DFT results

hybrid DFT (HSE06) run on amorphous Si2N2O, As on O's site, mean over sites (remark: this method missed its lab check in oxides; a learned potential made the glass) finished: E_vert(+1→0) referenced to the valence band maximum = 3.54 eV, energy separation from the vertical +1 → 0 level up to the conduction band edge = 1.14 eV, E_vert(0→+1) referenced to the valence band maximum = 0.19 eV, energy separation from the vertical 0 → +1 level up to the conduction band edge = 4.59 eV, E_vert(0→-1) referenced to the valence band maximum = 3.14 eV, energy separation from the vertical 0 → -1 level up to the conduction band edge = 1.54 eV
hybrid DFT (HSE06) run on amorphous aluminum-hafnium-oxygen (25 at.% Al, 12.5 at.% Hf and 62.5 at.% O), electrons trapped by the film itself, mean of the individual site values (remark: this method missed its lab check; a learned potential made the glass; only 2 of 6 sites gave a value) finished: E_vert(-1→-2) referenced to the valence band maximum = 6.26 eV, energy separation from the vertical -1 → -2 level up to the conduction band edge = -0.74 eV
hybrid DFT (HSE06) run on amorphous tungsten-oxygen (25 at.% W and 75 at.% O), Co_W, mean of the individual site values (remark: this method missed its lab check; a learned potential made the glass; often inside a band) finished: E_vert(-2→-3) referenced to the valence band maximum = 3.58 eV, energy separation from the vertical -2 → -3 level up to the conduction band edge = 0.15 eV
hybrid DFT (HSE06) run on amorphous hafnium-oxygen (33.3 at.% Hf and 66.7 at.% O), Ag_Hf, mean of the individual site values (remark: this method missed its lab check; a learned potential made the glass) finished: E_vert(-2→-3) referenced to the valence band maximum = 3.80 eV, energy separation from the vertical -2 → -3 level up to the conduction band edge = 1.82 eV, E_vert(-3→-2) referenced to the valence band maximum = 1.04 eV, energy separation from the vertical -3 → -2 level up to the conduction band edge = 4.57 eV
hybrid DFT (HSE06) run on amorphous hafnium-silicon-oxygen (16.7 at.% Hf, 16.7 at.% Si and 66.7 at.% O), O_i, mean of the individual site values (remark: this method missed its lab check; a learned potential made the glass) finished: E_vert(+1→0) referenced to the valence band maximum = 3.57 eV, energy separation from the vertical +1 → 0 level up to the conduction band edge = 2.37 eV, E_vert(-1→-2) referenced to the valence band maximum = 4.35 eV, energy separation from the vertical -1 → -2 level up to the conduction band edge = 1.59 eV, E_vert(-2→-1) referenced to the valence band maximum = 0.54 eV, energy separation from the vertical -2 → -1 level up to the conduction band edge = 5.42 eV
hybrid DFT (HSE06) run on amorphous InGaZnO4, As on Ga's site, mean over sites (remark: this method missed its lab check; a learned potential made the glass) finished: E_vert(+1→+2) referenced to the valence band maximum = 0.81 eV, energy separation from the vertical +1 → +2 level up to the conduction band edge = 1.94 eV, E_vert(0→+1) referenced to the valence band maximum = 0.21 eV, energy separation from the vertical 0 → +1 level up to the conduction band edge = 2.46 eV
hybrid DFT (HSE06) run on amorphous aluminum-oxygen (40 at.% Al and 60 at.% O), Ni_Al, mean of the individual site values (remark: this method missed its lab check; a learned potential made the glass) finished: E_vert(-2→-1) referenced to the valence band maximum = 3.26 eV, energy separation from the vertical -2 → -1 level up to the conduction band edge = 2.20 eV
hybrid DFT (HSE06) run on amorphous lanthanum-oxygen (40 at.% La and 60 at.% O), Pt_La, mean of the individual site values (remark: this method missed its lab check; a learned potential made the glass) finished: E_vert(+1→0) referenced to the valence band maximum = 3.16 eV, energy separation from the vertical +1 → 0 level up to the conduction band edge = 1.59 eV, E_vert(0→+1) referenced to the valence band maximum = 0.24 eV, energy separation from the vertical 0 → +1 level up to the conduction band edge = 4.51 eV, E_vert(0→-1) referenced to the valence band maximum = 2.84 eV, energy separation from the vertical 0 → -1 level up to the conduction band edge = 1.91 eV